DFT results

[HSE06 hybrid DFT] NiK2H6 (space group Fm-3m): calculated electronic band gap = 4.63 eV
[HSE06 hybrid DFT] BeWO9P2 (space group P2/c): calculated electronic band gap = 3.85 eV
[r2SCAN meta-GGA] Sn2Au3Ag2 (space group P-1): calculated electronic band gap = 0.00 eV
[rVV10] AlBN2 (space group Pm), under uniaxial strain of +2% in the [100] direction, other dimensions fixed: calculated electronic band gap = 1.82 eV
[HSE06 hybrid DFT] Bi2Au2SrBa (space group P-3m1): calculated electronic band gap = 0.00 eV
[PBEsol+DMFT] Co5Ti (space group F-43m), in the unit cell of HfCo5: calculated electronic band gap = 0.00 eV
[HSE06 hybrid DFT] TaTl2RbTe4 (space group I222): calculated electronic band gap = 0.00 eV
[r2SCAN+U] SrCo2GeO6 (space group Cmcm): calculated electronic band gap = 3.39 eV
[r2SCAN meta-GGA] LiClO4 (space group Pnma): calculated electronic band gap = 7.00 eV
[HSE06 hybrid DFT] (010) RuTa2Sc surface (space group Immm), 6.7 Å thick: calculated electronic band gap = 0.00 eV
[HSE06 hybrid DFT] Ti2Ga2O7 (space group P21/c): calculated electronic band gap = 5.21 eV
[r2SCAN+SOC] ordered Mg3In0.5Al0.5 (space group P4/mmm): calculated electronic band gap = 0.00 eV
[HSE06 hybrid DFT] IrRh2La (space group R-3m): calculated electronic band gap = 0.00 eV
[HSE06 hybrid DFT] C12H38CuN16O12 (space group P-1): calculated electronic band gap = 3.39 eV
[B3PW91] kesterite SnZnCu2Se4: calculated electronic band gap = 1.02 eV; vs measured: band gap 1.0 eV (direct)
[HSE06 hybrid DFT] Cu2Rb2Cl5 (space group Ima2): calculated electronic band gap = 0.00 eV